DFT results

Ru3Mo [Pm-3m] / DFT-PBEsol (remark: doubtful) / mean Fermi velocity: 5.127 10⁵ m/s
Os [P63/mmc] / DFT-r2SCAN (remark: doubtful) / mean Fermi velocity: 8.195 10⁵ m/s
hexagonal NiSe / PW91 (remark: doubtful) / mean Fermi velocity: 4.401 10⁵ m/s
AuAg2In [P3m1] / PW91 (remark: doubtful) / mean Fermi velocity: 11.67 10⁵ m/s
W2Ta [P-3m1] / DFT-PBEsol (remark: doubtful) / mean Fermi velocity: 7.744 10⁵ m/s
hcp Re / LDA+SOC (remark: doubtful) / mean Fermi velocity: 4.991 10⁵ m/s
L11 NiCu / DFT-PBEsol / mean Fermi velocity: 3.476 10⁵ m/s / largest spin moment on one atom: 0.140 μB / Drude plasma energy (mean over directions): 5.432 eV / Drude plasma energy (in the basal plane): 5.797 eV / Drude plasma energy (along c): 4.618 eV / resistivity times mean free path, ρλ (mean over directions): 7.122 10⁻¹⁶ Ω m²
RhCuAl2 [P3m1] / DFT-PBEsol / mean Fermi velocity: 5.600 10⁵ m/s / shear modulus (Hill average): 50.98 GPa / Young's modulus (Hill average): 136.0 GPa / elastic constant C11: 205.3 GPa / elastic constant C12: 93.54 GPa / elastic constant C13: 93.00 GPa
alpha′-Ag3In [Pm-3m], -1% biaxial strain in the (001) plane / DFT-r2SCAN / mean Fermi velocity: 12.49 10⁵ m/s / Drude plasma energy (mean over directions): 8.579 eV / Drude plasma energy (in the basal plane): 8.618 eV / Drude plasma energy (along c): 8.499 eV / resistivity times mean free path, ρλ (mean over directions): 9.138 10⁻¹⁶ Ω m² / resistivity times mean free path, ρλ (in the basal plane): 8.993 10⁻¹⁶ Ω m²
Ni3Si [Pm-3m] / WC / mean Fermi velocity: 1.648 10⁵ m/s
WRu2Al [Fm-3m] / WC / mean Fermi velocity: 2.435 10⁵ m/s
TiCoCu2 [P4mm] / DFT (LDA) / mean Fermi velocity: 2.680 10⁵ m/s
Ag [Im-3m] / DFT-PBEsol / mean Fermi velocity: 13.73 10⁵ m/s / energy relative to the fcc structure: 41.68 meV/atom
hexagonal close-packed La, under 2 GPa pressure / WC (remark: doubtful) / mean Fermi velocity: 3.600 10⁵ m/s
TiSe [P-6m2] / DFT-r2SCAN / mean Fermi velocity: 2.402 10⁵ m/s
LaIn3 [Pm-3m] / DFT-r2SCAN (remark: doubtful) / mean Fermi velocity: 7.143 10⁵ m/s